crystal	space group	theory	remark	result
ordered Ba₀.₈Ca₀.₂TiO₃	P4/mmm	DFT-r2SCAN	-	unit-cell volume 312.0 Å³; number of atoms in the cell 25
Pb₆Lu₂O₉	Cccm	DFT-r2SCAN	-	unit-cell volume (Z = 4) 1280 Å³
B2 PdCu	Pm-3m	DFT-r2SCAN	-	unit-cell volume (Z = 1) 26.70 Å³; volume per atom 13.35 Å³
Mn₂(CO₃)(SeO₃)	Pmn2₁	r2SCAN+U	-	unit-cell volume 232.6 Å³; number of formula units Z 2
Zr₄FeNiBi₂	Pm	DFT-r2SCAN	-	unit-cell volume 167.3 Å³; number of atoms in the cell 8; volume per atom 20.91 Å³
MnNi₆Zn	P4/mmm	SevenNet-l3i5 (machine-learned potential)	-	unit-cell volume 89.29 Å³; number of formula units Z 1
Sr2SbBr	I41/amd	DFT (LDA)	-	unit-cell volume 534.4 Å³; number of formula units Z 4
Ti₃TaCu₂	P4/mmm	DFT-HSE06	doubtful: this method may have relaxed the cell to another structure than the given one	unit-cell volume 93.66 Å³; number of atoms in the cell 6
ScAl₄N₅	R3m	DFT-r2SCAN	-	unit-cell volume (hexagonal axes) 324.6 Å³; number of formula units Z 3
CdBe₃S₂Te₂	Cmm2	SevenNet-0 (machine-learned potential)	-	unit-cell volume 338.8 Å³; number of atoms in the cell 16
Ti₄Pt₄Pb₃Si	Pmm2	DFT-r2SCAN	-	unit-cell volume 237.0 Å³; number of atoms in the cell 12
Sr₂CoGa₃	P6₃/mmc	DFT-PBE	-	unit-cell volume (12 atoms) 261.1 Å³
AgVO₃ (silver metavanadate)	P2₁/m	DFT-r2SCAN	-	unit-cell volume 158.2 Å³; number of atoms in the cell 10
Y₂Bi₂AsCl	P3m1	r2SCAN+rVV10	-	unit-cell volume (Z = 2) 358.4 Å³
Au₂PdSn	Fm3̄m	rSCAN	-	unit-cell volume (16 atoms) 287.7 Å³
InAl3P3As	Amm2	DFT-PBEsol	-	unit-cell volume (16 atoms) 354.9 Å³